{"formula": "Ti3C2As", "sg": "P63/mmc", "xc": "vdW-DF3-opt1", "volume of the unit cell (12 atoms) [Å³]": 143.5}
{"formula": "Li2CaAg3", "sg": "P-3m1", "xc": "PET-OMat-S (machine-learned potential)", "volume of the unit cell (Z = 1) [Å³]": 121.0, "volume per atom [Å³]": 20.16}